Q: What does r²SCAN+rVV10 give for HfNi2Si2 (I4/mmm)?
A: The unit cell volume (10 atoms) is 132.5 Å³ and the volume per atom is 13.25 Å³.

Q: What does r²SCAN+U give for Ca$_2$CrVO$_7$ (Cm)?
A: The volume of the unit cell is 321.6 Å³ and the number of formula units Z is 2.

Task: estimate the DFT (PBEsol) result for Sr$_3$ZnTaNbO$_9$ (P3m1).
Answer: unit cell volume 192.3 Å³ and number of formula units Z 1

Q: What does r2SCAN meta-GGA give for wurtzite ZnTe (P63mc)?
A: The unit cell volume is 114.3 Å³ and the number of formula units Z is 2.

Task: estimate the r²SCAN+U result for Sr$_2$NiF$_7$ (P2$_1$/c).
Answer: cell volume V 538.0 Å³ and number of formula units Z 4

Q: What does r²SCAN+rVV10 give for Tl3SmBi2Se6 (C2/m)?
A: The conventional cell volume is 709.4 Å³ and the number of formula units Z is 2.

Task: estimate the r2SCAN meta-GGA result for Ba$_2$SrUO$_6$ (R$\bar{3}$).
Answer: volume of the unit cell (hexagonal axes, 30 atoms) 522.9 Å³

Q: What does r2SCAN meta-GGA give for MgTi$_2$Co$_3$ (P4/mmm)?
A: The unit cell volume (6 atoms) is 80.88 Å³.

Task: estimate the DFT (PBEsol) result for MgNi$_2$As (Cmcm).
Answer: volume of the conventional unit cell (16 atoms) 219.2 Å³

Task: estimate the PBE+U result for CaGd2Se4 (Pnma).
Answer: cell volume 782.6 Å³ and number of formula units Z 4

Q: What does r2SCAN meta-GGA give for Tl2Pd2US4 (C2/m)?
A: The unit cell volume (18 atoms) is 420.5 Å³ and the volume per atom is 23.36 Å³.

Task: estimate the DFT (PBEsol) result for In4PAs3 (Amm2).
Answer: unit-cell volume 440.0 Å³ and number of atoms in the cell 16

Q: What does DFT (PBEsol) give for Hf44PtB90 (Cmmm)?
A: The unit cell volume (270 atoms) is 2627 Å³ and the volume per atom is 9.730 Å³.

Task: estimate the MACE-MPA-0 (machine-learned potential) result for ZnOsAs2 (R3m).
Answer: volume of the unit cell (hexagonal axes) 273.9 Å³ and number of atoms in the cell 12

Task: estimate the rSCAN result for indium nitride (InN).
Answer: volume of the conventional unit cell 62.31 Å³ and number of formula units Z 2

Q: What does r2SCAN meta-GGA give for Ni$_2$InTe (Pbcm)?
A: The cell volume V (Z = 4) is 278.7 Å³.